[DFT (r2SCAN)] Zr2CoGa2 in C2/m, no. 12: average Bader charge of Zr = 1.46 e, average Bader charge of Co = -1.04 e, average Bader charge of Ga = -0.94 e
[DFT (r2SCAN)] Sc3Ru3Sn2Si in P-62m, no. 189: average Bader charge of Sc = 1.54 e, average Bader charge of Ru = -0.98 e, average Bader charge of Sn = -0.99 e, average Bader charge of Si = 0.28 e
[DFT (r2SCAN)] Tm5Mg24 in I-43m, no. 217: average Bader charge of Tm = 0.83 e
[r2SCAN+rVV10] Co2NbTe3 in P2_1/m, no. 11: average Bader charge of Co = -0.01 e, average Bader charge of Nb = 1.24 e, average Bader charge of Te = -0.41 e